Formula  Space group  System  Theory  Remark  Result
cubic yttrium oxide  Ia-3  (F_O + V_Y) complex  HSE06  -  complex binding energy for Fermi energy at mid-gap (isolated defects minus complex) 1.49 eV; complex binding energy for Fermi energy at the conduction band edge (isolated defects minus complex) 0.35 eV; complex binding energy for neutral defects (isolated defects minus complex) 4.14 eV
InGaZnO4  P2/m  Mg on Zn's site next to W on In's site, an ordered alloy  HSE06  Mg_Zn–W_In(+3) may not be converged; W_In(+3) may not be converged  complex binding energy for Mg_Zn (q = 0) + W_In (q = +3) ⇌ (Mg_Zn–W_In) (q = +3) (isolated defects minus complex) 0.03 eV
4H-silicon carbide  P63mc  (Al_Si + Ge_Si) complex  HSE06  -  complex binding energy for Fermi energy at the valence band edge (isolated defects minus complex) 0.00 eV; complex binding energy for Fermi energy at mid-gap (isolated defects minus complex) -0.05 eV; complex binding energy for Fermi energy at the conduction band edge (isolated defects minus complex) -0.05 eV; complex binding energy for neutral defects (isolated defects minus complex) 0.00 eV
monoclinic ZrO2  P21/c  Al on Zr's site next to Hf on Zr's site  r²SCAN  the host may rearrange around Al_Zr–Hf_Zr(+1); the host may rearrange around Al_Zr(+1)  complex binding energy for Al_Zr (q = +1) + Hf_Zr (q = 0) ⇌ (Al_Zr–Hf_Zr) (q = +1) (isolated defects minus complex) 0.02 eV